Simulation summary

With DFT-r2SCAN, we obtain for Hf5C4Cl2 in P-3m1 a width of the photon-energy range with indefinite permittivity of 0.00 eV, a CIE 1976 a,b chroma of 17, a lightness index L* of 57, an a* (CIE 1976 L*a*b*) of 1, a b* of -17 and a minimum plasma energy over polarizations of 0.92 eV.

Calculations on La₃Al₂I₄ in P3̄m1 with DFT-r2SCAN yield a width of the photon-energy range with indefinite permittivity of 0.30 eV, a CIE 1976 a,b chroma of 14, a lightness index L* of 55, an a* (CIE 1976 L*a*b*) of 10, a b* of 9 and a minimum plasma energy over polarizations of 0.04 eV.